Computed values

Q: What does HSE give for YNiBi in P63/mmc?
A: The volume of the conventional unit cell is 131.9 Å³, the number of atoms in the cell is 6 and the volume per atom is 21.98 Å³.

Q: What does r²SCAN give for SrCaSn in Pnma, orthorhombic?
A: The volume of the conventional unit cell (Z = 4) is 420.0 Å³.

Task: estimate the r2SCAN+rVV10 result for BaO (barium oxide) in P6_3mc, hexagonal.
Answer: volume of the conventional unit cell 191.1 Å³, number of atoms in the cell 8 and volume per atom 23.89 Å³

Q: What does GGA-PBEsol give for SrHfTaNbO8 in Cm?
A: The volume of the conventional unit cell (Z = 2) is 331.1 Å³.

Q: What does r²SCAN give for Sc2Zr4Sn3C3 in C2/c, monoclinic?
A: The volume of the conventional unit cell is 869.3 Å³ and the number of atoms in the cell is 48.

Task: estimate the PET-OMat-S (machine-learned potential) result for cubic perovskite calcium hafnate.
Answer: volume of the conventional unit cell 68.95 Å³ and number of atoms in the cell 5

Q: What does PBE+U give for AgAuCoO2 in C2/c, monoclinic?
A: The volume of the conventional unit cell is 344.0 Å³, the number of atoms in the cell is 20 and the volume per atom is 17.20 Å³.

Q: What does vdW-DF3-opt1 give for α-NbO2 in I41/a?
A: The volume of the conventional unit cell (96 atoms) is 1124 Å³.

Q: What does GGA-PBEsol give for tetragonal germanium dioxide?
A: The volume of the conventional unit cell is 56.91 Å³ and the number of atoms in the cell is 6.

Task: estimate the r²SCAN result for CsTa3Te2S4 in Amm2.
Answer: volume of the conventional unit cell 571.2 Å³, number of formula units Z 2 and volume per atom 28.56 Å³

Q: What does r²SCAN give for Ni3Cu2Al3 in P-1?
A: The volume of the conventional unit cell (Z = 2) is 189.1 Å³.

Task: estimate the r2SCAN+rVV10 result for TlTbTe2 in R-3m.
Answer: volume of the conventional unit cell (hexagonal axes, 12 atoms) 409.8 Å³ and volume per atom 34.15 Å³